Simulation summary

When the 4f core orbital of hafnium in IrHfGe (Pnma) (reference: hafnium, in space group 194) is calculated with r2SCAN meta-GGA, the core-electron binding energy (CEBE) measured from the Fermi level is 14.76 eV, the BE shift is 0.56 eV, the initial-state shift is 0.53 eV and the final-state contribution to the CLS is 0.02 eV.